Computed values

At the r2SCAN+rVV10 level, CaSi$_{2}$Th in Pmmn, orthorhombic shows a unit-cell volume (Z = 2) of 190.4 Å³ and a volume per atom of 23.80 Å³.
According to DFT-PBE, Cd$_{8}$HgS$_{2}$Se$_{10}$Zn$_{3}$ in P1, triclinic has a unit-cell volume (Z = 1) of 661.1 Å³.